First-principles data

La3In2Ga [P-3m1, No. 164] was studied in r2SCAN meta-GGA, where its ΔE_hull equals 52 meV atom⁻¹, its crystal binding energy relative to isolated atoms equals 3.86 eV/atom, its N(EF) equals 0.44 per eV per atom, its Sommerfeld parameter γ from the bare DOS at EF equals 6.30 mJ/(mol K²) and its crystallographic density Dx equals 6.69 g/cm^3. Ti4Ir3Pd [Pmma, No. 51] was studied in r2SCAN meta-GGA, where its ΔE_hull equals 37 meV atom⁻¹, its crystal binding energy relative to isolated atoms equals 6.36 eV/atom, its N(EF) equals 0.83 per eV per atom, its Sommerfeld parameter γ from the bare DOS at EF equals 15.76 mJ/(mol K²), its crystallographic density Dx equals 12.07 g/cm^3 and its heat of formation with spin-orbit effects included equals -0.827 eV/atom. TiMoN2 [P4/mmm] was studied in r2SCAN meta-GGA, where its ΔE_hull equals 195 meV atom⁻¹, its crystal binding energy relative to isolated atoms equals 6.02 eV/atom, its N(EF) equals 0.47 per eV per atom, its Sommerfeld parameter γ from the bare DOS at EF equals 4.44 mJ/(mol K²) and its crystallographic density Dx equals 7.23 g/cm^3. Within r2SCAN meta-GGA, V12RhAl3 [Pmmm, No. 47] is found to have a ΔE_hull of 70 meV atom⁻¹, a crystal binding energy relative to isolated atoms of 4.75 eV/atom, a N(EF) of 1.16 per eV per atom, a Sommerfeld parameter γ from the bare DOS at EF of 43.8 mJ/(mol K²) and a crystallographic density Dx of 6.09 g/cm^3. Within r2SCAN meta-GGA, Pd4Au2Ga [P1, No. 1] is found to have a ΔE_hull of 44 meV atom⁻¹, a crystal binding energy relative to isolated atoms of 4.02 eV/atom, a N(EF) of 0.33 per eV per atom, a Sommerfeld parameter γ from the bare DOS at EF of 5.46 mJ/(mol K²), a crystallographic density Dx of 13.48 g/cm^3 and a heat of formation with spin-orbit effects included of -0.299 eV/atom. CaLaMgAg [F-43m] was studied in r2SCAN meta-GGA, where its ΔE_hull equals 59 meV atom⁻¹, its crystal binding energy relative to isolated atoms equals 2.81 eV/atom, its N(EF) equals 0.64 per eV per atom, its Sommerfeld parameter γ from the bare DOS at EF equals 6.00 mJ/(mol K²) and its crystallographic density Dx equals 4.52 g/cm^3. Pd3Au2Sn2 [R-3m, No. 166] was studied in r2SCAN meta-GGA, where its ΔE_hull equals 65 meV atom⁻¹, its crystal binding energy relative to isolated atoms equals 3.97 eV/atom, its N(EF) equals 0.39 per eV per atom, its Sommerfeld parameter γ from the bare DOS at EF equals 6.37 mJ/(mol K²), its crystallographic density Dx equals 12.64 g/cm^3 and its heat of formation with spin-orbit effects included equals -0.300 eV/atom. Cr5Ge3B [P63/mcm, No. 193] was studied in r2SCAN meta-GGA, where its ΔE_hull equals 99 meV atom⁻¹, its crystal binding energy relative to isolated atoms equals 3.92 eV/atom, its N(EF) equals 0.52 per eV per atom, its Sommerfeld parameter γ from the bare DOS at EF equals 11.07 mJ/(mol K²) and its crystallographic density Dx equals 7.41 g/cm^3. Within r2SCAN meta-GGA, ZrIr6Ga5 [Cmmm, No. 65] is found to have a ΔE_hull of 50 meV atom⁻¹, a crystal binding energy relative to isolated atoms of 5.78 eV/atom, a N(EF) of 0.23 per eV per atom, a Sommerfeld parameter γ from the bare DOS at EF of 6.6 mJ/(mol K²), a crystallographic density Dx of 15.17 g/cm^3 and a heat of formation with spin-orbit effects included of -0.535 eV/atom. Within r2SCAN meta-GGA, La2Au3Al4Sn [P-4m2, No. 115] is found to have a ΔE_hull of 11 meV atom⁻¹, a crystal binding energy relative to isolated atoms of 4.34 eV/atom, a N(EF) of 0.34 per eV per atom, a Sommerfeld parameter γ from the bare DOS at EF of 7.9 mJ/(mol K²), a crystallographic density Dx of 8.51 g/cm^3 and a heat of formation with spin-orbit effects included of -0.793 eV/atom. MnAmI6 [C2/m, No. 12] was studied in r2SCAN+U+rVV10, where its ΔE_hull equals 93 meV atom⁻¹, its N(EF) equals 0.38 per eV per atom, its Sommerfeld parameter γ from the bare DOS at EF equals 7.28 mJ/(mol K²), its crystallographic density Dx equals 5.51 g/cm^3 and its heat of formation with spin-orbit effects included equals -0.917 eV/atom. Within r2SCAN meta-GGA, RbZn3F9 [P6/mmm, No. 191] is found to have a ΔE_hull of 19 meV atom⁻¹, a crystal binding energy relative to isolated atoms of 3.29 eV/atom, a N(EF) of 0.36 per eV per atom, a Sommerfeld parameter γ from the bare DOS at EF of 11.0 mJ/(mol K²) and a crystallographic density Dx of 4.17 g/cm^3. Within r2SCAN meta-GGA, SrLa2Y [R3m] is found to have a ΔE_hull of 84 meV atom⁻¹, a crystal binding energy relative to isolated atoms of 3.36 eV/atom, a N(EF) of 0.92 per eV per atom, a Sommerfeld parameter γ from the bare DOS at EF of 8.72 mJ/(mol K²) and a crystallographic density Dx of 4.62 g/cm^3. Within r2SCAN meta-GGA, ScRhPtAu [Pmmm, No. 47] is found to have a ΔE_hull of 12 meV atom⁻¹, a crystal binding energy relative to isolated atoms of 5.48 eV/atom, a N(EF) of 0.75 per eV per atom, a Sommerfeld parameter γ from the bare DOS at EF of 7.12 mJ/(mol K²), a crystallographic density Dx of 14.04 g/cm^3 and a heat of formation with spin-orbit effects included of -0.845 eV/atom. Ta3CoAl2N [Fd-3m, No. 227] was studied in r2SCAN meta-GGA, where its ΔE_hull equals 0.0 meV atom⁻¹, its crystal binding energy relative to isolated atoms equals 6.54 eV/atom, its N(EF) equals 0.47 per eV per atom, its Sommerfeld parameter γ from the bare DOS at EF equals 7.70 mJ/(mol K²), its crystallographic density Dx equals 11.77 g/cm^3 and its heat of formation with spin-orbit effects included equals -0.743 eV/atom. LaAgZn11 [C2/m] was studied in r2SCAN meta-GGA, where its ΔE_hull equals 49 meV atom⁻¹, its crystal binding energy relative to isolated atoms equals 1.97 eV/atom, its N(EF) equals 0.25 per eV per atom, its Sommerfeld parameter γ from the bare DOS at EF equals 7.5 mJ/(mol K²) and its crystallographic density Dx equals 7.67 g/cm^3. Within r2SCAN meta-GGA, La2Pt4GaAs3 [P-4m2, No. 115] is found to have a ΔE_hull of 88 meV atom⁻¹, a crystal binding energy relative to isolated atoms of 5.25 eV/atom, a N(EF) of 0.37 per eV per atom, a Sommerfeld parameter γ from the bare DOS at EF of 8.8 mJ/(mol K²), a crystallographic density Dx of 11.46 g/cm^3 and a heat of formation with spin-orbit effects included of -1.024 eV/atom. Within r2SCAN meta-GGA, Sr2LaAu3 [Cmmm] is found to have a ΔE_hull of 44 meV atom⁻¹, a crystal binding energy relative to isolated atoms of 3.77 eV/atom, a N(EF) of 0.69 per eV per atom, a Sommerfeld parameter γ from the bare DOS at EF of 9.72 mJ/(mol K²), a crystallographic density Dx of 9.12 g/cm^3 and a heat of formation with spin-orbit effects included of -0.811 eV/atom. Y6PdSi2 [P-62m] was studied in r2SCAN meta-GGA, where its ΔE_hull equals 72 meV atom⁻¹, its crystal binding energy relative to isolated atoms equals 4.84 eV/atom, its N(EF) equals 0.72 per eV per atom, its Sommerfeld parameter γ from the bare DOS at EF equals 15.30 mJ/(mol K²) and its crystallographic density Dx equals 5.02 g/cm^3. Ba2RhN [P4/mmm, No. 123] was studied in r2SCAN+rVV10, where its ΔE_hull equals 5 meV atom⁻¹, its crystal binding energy relative to isolated atoms equals 4.31 eV/atom, its N(EF) equals 0.61 per eV per atom, its Sommerfeld parameter γ from the bare DOS at EF equals 5.72 mJ/(mol K²) and its crystallographic density Dx equals 5.37 g/cm^3. VPd6Te [P4/mmm] was studied in r2SCAN meta-GGA, where its ΔE_hull equals 54 meV atom⁻¹, its crystal binding energy relative to isolated atoms equals 4.17 eV/atom, its N(EF) equals 0.74 per eV per atom, its Sommerfeld parameter γ from the bare DOS at EF equals 13.92 mJ/(mol K²), its crystallographic density Dx equals 10.82 g/cm^3 and its heat of formation with spin-orbit effects included equals -0.226 eV/atom. Within r2SCAN meta-GGA, Ba2Ag3InAl4 [P-4m2, No. 115] is found to have a ΔE_hull of 95 meV atom⁻¹, a crystal binding energy relative to isolated atoms of 3.21 eV/atom, a N(EF) of 0.51 per eV per atom, a Sommerfeld parameter γ from the bare DOS at EF of 12.0 mJ/(mol K²) and a crystallographic density Dx of 5.62 g/cm^3. TiTaN [P4/mmm, No. 123] was studied in r2SCAN meta-GGA, where its ΔE_hull equals 91 meV atom⁻¹, its crystal binding energy relative to isolated atoms equals 7.03 eV/atom, its N(EF) equals 0.33 per eV per atom, its Sommerfeld parameter γ from the bare DOS at EF equals 2.31 mJ/(mol K²), its crystallographic density Dx equals 10.63 g/cm^3 and its heat of formation with spin-orbit effects included equals -1.218 eV/atom. Within r2SCAN meta-GGA, RhPdSi [F-43m, No. 216] is found to have a ΔE_hull of 0.0 meV atom⁻¹, a crystal binding energy relative to isolated atoms of 5.49 eV/atom, a N(EF) of 0.39 per eV per atom, a Sommerfeld parameter γ from the bare DOS at EF of 2.76 mJ/(mol K²) and a crystallographic density Dx of 8.92 g/cm^3.